First-principles data

When Cr2Pd6Au [Fmmm] is calculated with r²SCAN, the principal EFG component Vzz at the Cr site is 1.91 ×10²¹ V/m², the ηQ(Cr) is 0.46, the magnitude of CQ(Cr) is 6.94 MHz and the max. NQR freq. (Cr) is 3.59 MHz. We ran BEEF-vdW on Ga₂AuCu₃Ca₄ [Cm] ((001) biaxial strain, ε = -1%) and found that its electronic density of states near the Fermi level (within about 0.2 eV) is 0.479 states/eV per atom, its elastic strain energy is 1.331 meV atom⁻¹ and its average in-plane stress (tensile positive) is -0.938 GPa. When substitutional Au on the Cd site (AuCd) in Cd₃Ag₃Mg₂ [P6̄m2] (1/9 substitution) is calculated with r²SCAN, the ΔE_sub is -0.71 eV. We ran r²SCAN on Al₂Zn₃SeS₅ [R3] (remark: signs depend on the cell's orientation) and found that its r51 Pockels coefficient is 0.90 pm/V, its r13 Pockels coefficient is 0.76 pm/V, its r11 Pockels coefficient is 0.64 pm/V, its r33 Pockels coefficient is -0.64 pm/V, its r41 Pockels coefficient is 0.12 pm/V and its r22 Pockels coefficient is -0.04 pm/V. When Cu₂C₂N₃H₂Cl₂ [Imma] is calculated with r²SCAN (remark: has imaginary modes; may be too low, without LO-TO splitting), the highest lattice vibrational frequency is 3286 cm^-1. We ran r2SCAN+U on Cs3CaCu2F9 [C2] and found that its net magnetization is 0.00 μB per atom. When Hf₃Si [I4/mmm] is calculated with r²SCAN (remark: metallic, and in good metals electrons carry most of the heat), the carrier thermal conductivity LσT at room temperature calculated with PBEsol is 16 W/(m·K), the B/G is 2.38, the vl is 4.00 km s⁻¹, the transverse wave speed cT is 2.08 km s⁻¹, the Debye velocity is 2.32 km s⁻¹, the Debye characteristic temperature is 257 K and the minimum lattice contribution to the thermal conductivity is 0.62 W/(m·K). We ran HSE06 on a Ti vacancy (VTi) in Ti₂ZrPb₃O₉ [Cm] (Wyckoff site 2a, x = 0.65, y = 0, z = 0.17) (remark: further charges may be stable) and found that its ε(0/+1) − Ev is 0.38 eV, its Ec − ε(0/+1) is 3.01 eV, its ε(−4/0) − Ev is 0.61 eV and its Ec − ε(−4/0) is 2.77 eV. We ran r²SCAN on the (001) surface of Sc2FeGe2 [C2/m] (ending in Sc over Ge) and found that its work function φ is 3.50 eV. When MnSbSe4 [P2/m] (at 600 K) is calculated with r2SCAN+rVV10, the median speed of heat-carrying phonons along the lowest-κ direction is 1.0 km s⁻¹ and the median lifetime of heat-carrying phonons along the direction of lowest thermal conductivity is 20 ps. We ran r2SCAN+U on Pb₂MnAlO₈B₂ [P2₁/c] and found that its formation energy is -2.37 eV per atom. We ran r2SCAN+rVV10 on AmNa₂Cl₆ [P4₂/mnm] and found that its principal EFG component Vzz at the Na site is 0.138 ×10²¹ V/m², its ηQ(Na) is 0.37, its magnitude of CQ(Na) is 0.348 MHz and its max. NQR freq. (Na) is 0.178 MHz. When Pt₂EuAs₂ [P4/nmm] is calculated with r²SCAN, the Eu spin moment magnitude (with SOC) is 6.73 μB. We ran rev-vdW-DF2 on substitutional Nb on the Hf site (NbHf) (next to 3 S and 3 Se) in Hf₄S₄SeTe₃ [P3m1] (1/12 substitution) (remark: doubtful: it includes the strain energy of another functional's geometry) and found that its ΔE_sub is 2.26 eV. When B₃PAsSb [P3m1] (external pressure of 8 GPa) is calculated with PET-MAD-S 1.6 (machine-learned potential), the lowest optical phonon frequency at Γ (imaginary shown as negative) is 99.63 cm^-1, the mean phonon thermal conductivity κph at a temperature of 300 K is 241.9 W/(m·K), the κ_lat ⊥ c at room temperature is 299.8 W/(m·K), the c-axis lattice thermal conductivity at room temperature is 125.9 W/(m·K) and the directionally averaged lattice thermal conductivity at room temperature without isotope scattering is 281.9 W/(m·K). When SnAg₃Sc₄ [P4/mmm] is calculated with r²SCAN, the Re εr at 633 nm wavelength is -0.35 and the imaginary dielectric function ε2(633 nm) is 12.